| Formula | Space group | Method | V/N [Å³/atom] |
|---|---|---|---|
| Y6Mg23Cu | Fm-3m | r²SCAN | 24.4 |